Simulation summary

When Ti2NbSi2 (space group P4/mbm) is calculated with rMS-RPBEl, the unit cell volume is 154.6 Å³ and the number of formula units Z is 2. We ran DFT (PBE) on MgCdS2 (space group P4/mmm) and found that its unit cell volume is 77.68 Å³ and its number of formula units Z is 1. We ran DFT (r2SCAN) on cadmium germanium diarsenide (space group P-4m2) and found that its unit cell volume (4 atoms) is 101.8 Å³. We ran Tersoff (force field) on gallium monoarsenide and found that its unit cell volume (8 atoms) is 180.6 Å³.